Simulation summary

Crystal	Symmetry	System	Functional	Remark	Result	lab value
SrOsO5	Cc	-	hybrid DFT (HSE06)	-	calculated band gap E$_g$ 2.83 eV	-
Y$_3$ThP$_4$	Cmmm, No. 65	-	DFT (r2SCAN)	-	ε′(633 nm) 10; imaginary dielectric function ε$_2$(633 nm) 6.7	-
copper iodide	P3m1, No. 156	-	r2SCAN+rVV10	-	m$_e$* (∥ ab) 0.30 mₑ; m$_e$* along c 0.19 mₑ	CuI (F-43m): electron mass 0.33 m_e; CuI (γ, zincblende, F-43m): electron mass 0.3 m_e
double perovskite Sr$_2$DyNbO$_6$	-	$\mathrm{V_{O}}^{0}$, lattice site 4e, (x, y, z) = (0.18, 0.02, 0.27), at the O-rich chemical potential	DFT (r2SCAN)	-	defect formation enthalpy ΔH$_f$ 6.87 eV	-
KRaBiTeO$_6$	P4/nmm, No. 129	-	DFT (r2SCAN)	-	convex hull distance ΔE$_{hull}$ 0.0 meV per atom; E$_{coh}$ per atom 4.18 eV atom⁻¹; crystallographic density D$_x$ 7.46 g cm⁻³; energy of formation including the spin-orbit interaction -1.728 eV atom⁻¹	-
OsO2 on AlN(0001)	-	-	DFT (r2SCAN)	-	interface energy -4.02 J/m^2	-
Sr$_2$Ag$_3$In$_4$Ge	P$\bar{4}$m2, No. 115	-	DFT (r2SCAN)	-	L* value 80; CIELAB red-green coordinate a* 2; CIE b* 4; CIELAB chroma C* 5	-
CaInCr$_2$O$_8$	I$\bar{4}$m2, No. 119	-	r2SCAN+U	-	magnetic moment per atom 0.00 Bohr magnetons per atom	-
Rh$_8$Ir	I4/mmm, No. 139	-	DFT (r2SCAN)	-	Rh 4d electron count per atom (filled states) 8.1; band center ε_4d − E$_F$ of occupied Rh states -3.18 eV; Ir 5d electron count per atom (filled states) 7.8; band center ε_5d − E$_F$ of occupied Ir states -3.79 eV	-
BaPdGe$_3$	I4mm, No. 107	under 2 GPa pressure	DFT (r2SCAN)	-	lowest q = 0 optical phonon frequency ν$_{opt}$ (minus sign if imaginary) 101.8 1/cm	-
LaCo$_3$Si$_2$	P6/mmm, No. 191	-	DFT (r2SCAN)	-	Si 3p electron count per atom (filled states) 2.9; band center ε_3p − E$_F$ of occupied Si states -3.96 eV	-
MgO	Fm-3m	interstitial Ag, in the growth that favours it most	r2SCAN with HSE06 band edges	-	defect formation energy with E$_F$ halfway between the VBM and CBM 9.95 eV	-
ordered In$_{0.75}$Al$_{0.25}$N	Cm, No. 8	-	DFT (r2SCAN)	signs depend on the cell's orientation	piezoelectric strain tensor component d$_{11}$ 2.2 pC/N; piezoelectric strain tensor component d$_{12}$ -3.7 pC/N; piezoelectric strain tensor component d$_{13}$ 1.1 pC/N; piezoelectric strain tensor component d$_{15}$ 8.0 pC/N; piezoelectric strain tensor component d$_{24}$ 0.3 pC/N; piezoelectric strain tensor component d$_{26}$ -8.0 pC/N	-
RbSn2(PO4)3	R-3	Ni on Sn's site, site 6c at 0 0 0.15, in the growth that favours it most	r2SCAN with HSE06 band edges	further charges may be stable	defect formation energy with E$_F$ halfway between the VBM and CBM 2.04 eV	-
LiIn$_3$AlGeSb$_3$	Cm, No. 8	-	DFT (r2SCAN)	-	magnetic moment per atom 0.00 Bohr magnetons per atom	-
ScHfZn$_2$	P4/mmm, No. 123	-	DFT (r2SCAN)	metallic, and in good metals electrons carry most of the heat	Pugh's ductility index (B/G) 2.13; speed of sound (longitudinal) 4.48 km s⁻¹; transverse acoustic velocity 2.41 km s⁻¹; average sound velocity 2.69 km s⁻¹; Debye characteristic temperature 305 K; minimum phonon thermal conductivity 0.75 W/(m·K)	-
ordered Ba$_{0.5}$Sr$_{0.5}$Sc$_2$S$_2$Se$_2$	C222, No. 21	-	DFT (r2SCAN)	-	electron band mass 0.93 mₑ	-
Mg$_2$MnNb$_2$O$_8$	C2/c, No. 15	T/K = 300	r2SCAN+U	-	median phonon mean free path for heat conduction 27 nm; median v$_g$ of heat-carrying phonons 3.2 km s⁻¹; median heat-carrier lifetime 7.6 ps	-
2H-YCuO$_2$	P6$_3$/mmc, No. 194	+1.6% uniaxial deformation along [0001], cell otherwise fixed	DFT (r2SCAN)	-	total (electronic + ionic) dielectric constant 10.6	-
ThIn	Pbcm, No. 57	-	DFT (r2SCAN)	-	⟨q$_{Bader}$⟩(Th) 1.13 e; ⟨q$_{Bader}$⟩(In) -1.13 e	-
amorphous Ga2O3	-	Mo on Ga's site, mean over sites	hybrid DFT (HSE06)	this method failed its lab check; a learned potential made the glass	(2+/3+) defect level above the top of the valence band 1.81 eV; (2+/3+) defect level below the bottom of the conduction band 1.93 eV; (+/2+) defect level above the top of the valence band 2.60 eV; (+/2+) defect level below the bottom of the conduction band 1.15 eV; (0/+) defect level above the top of the valence band 3.48 eV; (0/+) defect level below the bottom of the conduction band 0.27 eV	-
ordered MgS$_{0.8}$Se$_{0.2}$	R3m, No. 160	-	MACE-MPA-0 (machine-learned potential)	-	lowest q = 0 optical phonon frequency ν$_{opt}$ (minus sign if imaginary) 42.10 1/cm	-
Ca2Ta2O7	C2/m	electrons	HSE06 + spin-orbit coupling	-	S at carrier concentration 1e+18 cm⁻³ and T = 600 K -784 uV/K; S at carrier concentration 1e+19 cm⁻³ and T = 600 K -586 uV/K; S at carrier concentration 1e+20 cm⁻³ and T = 600 K -387 uV/K; S at carrier concentration 1e+21 cm⁻³ and T = 600 K -184 uV/K	-
K$_3$BiSc$_2$Se$_6$	C2/m, No. 12	-	r2SCAN+rVV10	-	⟨q$_{Bader}$⟩(K) 0.79 e; ⟨q$_{Bader}$⟩(Bi) 1.20 e; ⟨q$_{Bader}$⟩(Sc) 1.83 e; ⟨q$_{Bader}$⟩(Se) -1.21 e	-
AlSb$_3$O$_6$	Cmc2$_1$, No. 36	-	HSE06 with spin-orbit coupling where it matters, at 300 K	-	electron density-of-states effective mass (HSE06) 2.47 mₑ	-
LaPd$_6$P$_4$	P$\bar{6}$m2, No. 187	-	DFT (r2SCAN)	-	La 5d partial density of states at the Fermi level per eV per La atom 0.31; La 4f partial density of states at the Fermi level per eV per La atom 0.079; Pd 4d partial density of states at the Fermi level per eV per Pd atom 0.31; P 3p partial density of states at the Fermi level per eV per P atom 0.43	-
GdCo$_3$Ga$_2$	P6/mmm, No. 191	-	DFT (r2SCAN)	-	shear modulus G 49 GPa	-
Ti$_2$Mn$_2$Ir$_2$AlSi	P$\bar{4}$m2, No. 115	-	r2SCAN + spin-orbit coupling	-	spin part of the magnetisation 0.11 T	-
Sc$_4$Pd$_2$Pt$_3$	C2/m, No. 12	-	DFT (r2SCAN)	-	Sc 3d partial density of states at the Fermi level per eV per Sc atom 0.64; Pd 4d partial density of states at the Fermi level per eV per Pd atom 0.18; Pt 5d partial density of states at the Fermi level per eV per Pt atom 0.15	-
Tb$_3$Pt$_2$Ga$_9$	Immm, No. 71	-	DFT (r2SCAN)	-	⟨q$_{Bader}$⟩(Tb) 1.53 e; ⟨q$_{Bader}$⟩(Pt) -1.43 e; ⟨q$_{Bader}$⟩(Ga) -0.19 e	-
Cs$_3$GeTe$_3$	C2/c, No. 15	-	r2SCAN+rVV10	-	band center ε_5s − E$_{VBM}$ of occupied Te states -9.78 eV; Te 5p electron count per atom (filled states) 4.8; band center ε_5p − E$_{VBM}$ of occupied Te states -1.03 eV	-
Y2TiFeSi2	P-4m2	-	DFT (r2SCAN)	metallic, and in good metals electrons carry most of the heat	Pugh's ductility index (B/G) 1.67; speed of sound (longitudinal) 5.86 km s⁻¹; transverse acoustic velocity 3.38 km s⁻¹; average sound velocity 3.75 km s⁻¹; Debye characteristic temperature 416 K; minimum phonon thermal conductivity 0.97 W/(m·K)	-